First-principles data

Crystal; Functional; Remark; Computed energy gap of the slab [eV]
amorphous SiO2/largely crystalline HfO2 stack with an Pm–Zr oxide layer (50% Pm, 50% Zr) at a total cation areal density of 3.6×10¹⁴ cm⁻²; r²SCAN with HSE06's opening; "a learned potential made the glass; this method failed its lab check; 4f levels left out"; 5.059
a-SiO2/largely crystalline HfO2 with a dipole layer of mixed oxide, 50% Li plus 50% Nb; r²SCAN with HSE06's opening; a learned potential made the glass; 4.291
a-SiO2/largely crystalline HfO2 with a dipole layer of mixed oxide, 75% La plus 25% Ba; r²SCAN with HSE06's opening; a learned potential made the glass; 4.853
a-SiO2/largely crystalline HfO2 with a dipole layer of mixed oxide, 75% Ti plus 25% Ge; r²SCAN with HSE06's opening; a learned potential made the glass; 4.335
a-SiO2/largely crystalline HfO2 with a dipole layer of mixed oxide, 75% Ti plus 25% Tb; r²SCAN with HSE06's opening; "a learned potential made the glass; 4f levels left out"; 4.315